First-principles data

| Formula | Symmetry | Case | Method | Remark | Result |
|---|---|---|---|---|---|
| B2 ZnY | - | -3% [001] uniaxial strain | MACE-MPA-0 (machine-learned potential) | without LO-TO splitting | maximum zone-center phonon frequency (no LO-TO splitting) 134 1/cm |
| Ru7Sc4Ge6 | Im-3m | - | PET-OMAD, quasi-harmonic to first order, on a structure that the potential relaxed and DFT didn't | - | direction-averaged linear CTE at 300 K (MLIP) 9.2 ppm/°C; linear thermal expansivity α averaged over 300–1000 K with a machine-learned force field 9.6 ppm/°C; Grüneisen γ (300 K, ML potential) 1.79; thermal pressure coefficient at 300 K from a machine-learning potential 4.50 MPa/K; MLIP-predicted coefficient of thermal expansion αa at 300 K 9.2 ppm/°C; b-axis CTE at 300 K (ML potential) 9.2 ppm/°C |
| Ti2NiS4 | C2/m | - | DFT-PBE | - | maximum local moment m_max 0.22 Bohr magnetons; saturation magnetisation μ_0M_s 0.00 T; abs(P(EF)) 0.0 %; magnetic energy difference ΔE = E_other − EFM (lowest-energy other order) -2 meV per magnetic atom |
| wurtzite AlN | P63mc | - | DFT (LDA) | - | hole effective mass (harmonic mean over directions) 0.649 m₀ |
| LiCaYN2 | P3m1 | - | r²SCAN+rVV10 | - | ΔEf -1.22 eV/atom |
| Cr5K2O10 | C2/m | - | r²SCAN+U | - | theoretical density 4.30 g/cm3; DOS at EF 0.191 per eV per atom |
| CrSBr | I41md | - | r²SCAN+rVV10 | - | hole effective mass in the heaviest direction 6.60 m₀; energy separation to the next band at the valence band maximum 0.14 eV; smallest splitting between the lowest and next conduction bands near the conduction band minimum 0.00 eV; minimum splitting between the top two valence bands near the VBM 0.00 eV |
| fluorite-type SrF2 | - | at 10 GPa | DFT-PBEsol | doubtful | hole effective mass (harmonic mean over directions) 1.946 m₀ |